Simulation summary

| Crystal | Space group | Functional | Result |
|---|---|---|---|
| GeSi₃ | P6̄m2 | r²SCAN | cell volume V 165.7 Å³; number of formula units Z 2 |
| TiLi₅Cl₈ | Cmmm | r2SCAN+U | unit cell volume 543.2 Å³; number of atoms in the cell 28 |
| Cu₂CaAsP | P3m1 | MACE-MPA-0 (machine-learned potential) | volume of the unit cell (5 atoms) 93.46 Å³ |
| RuIn2 | P4/mmm | r²SCAN | volume of the conventional unit cell 63.21 Å³; number of formula units Z 1 |
| Ti3O4 | I4/mmm | PBEsol | conventional cell volume (Z = 2) 136.1 Å³ |
| MoCrTa₄Ti₄ | P1̄ | SOGGA11 | cell volume 173.5 Å³; number of formula units Z 1 |
| AlGaNiO₄ | P4₁22 | r2SCAN+U+rVV10 | cell volume (Z = 4) 268.2 Å³ |
| BaNb2O6 | Pbam | HSE06 | volume of the unit cell (18 atoms) 248.6 Å³ |